Computed values

Calculations on W2Fe3P in P63/mmc with DFT-r2SCAN (remark: other calculations of this phase find no net moment) yield a total spin moment per formula unit of 7.49 μB.

With DFT-PBEsol, we obtain for Pd2SrH3 in #139 a total spin moment per formula unit of 0.00 μB.

Calculations on PtMgGd2O6 in #14 with DFT-r2SCAN yield a total spin moment per formula unit of 0.00 μB.

Calculations on PdCeAs in #194 with DFT-PBEsol yield a total spin moment per formula unit of 0.99 μB.

Calculations on Sn8Ga7Ti20 in #63 with DFT-r2SCAN (remark: the magnetic order is undecided) yield a total spin moment per formula unit of 0.00 μB.

With r²SCAN+U, we obtain for Ti3MgO6 in #148 a total spin moment per formula unit of 0.00 μB.

Calculations on ZrZn2S4 in #8 with r²SCAN+rVV10 yield a total spin moment per formula unit of 0.00 μB.

Calculations on RhAgF5 in #15 with DFT-r2SCAN yield a total spin moment per formula unit of 1.00 μB.

With DFT-r2SCAN, we obtain for ThBa2O4 in #55 a total spin moment per formula unit of 0.00 μB.

Calculations on SnZn2Zr in #123 with DFT-r2SCAN yield a total spin moment per formula unit of 0.00 μB.

With DFT-r2SCAN, we obtain for MoCa3O6 in #148 a total spin moment per formula unit of 0.00 μB.

With DFT-r2SCAN, we obtain for Zn3MgO4 in #221 a total spin moment per formula unit of 0.00 μB.

Calculations on ZrPdF6 in #163 with DFT-r2SCAN yield a total spin moment per formula unit of 0.00 μB.

Calculations on GaIn3N4 in #186 with DFT-r2SCAN yield a total spin moment per formula unit of 0.00 μB.

Calculations on GdSb2 in #129 with PBEsol+U yield a total spin moment per formula unit of 0.00 μB.

Calculations on MnCoP in #189 with DFT-PBEsol yield a total spin moment per formula unit of 2.92 μB.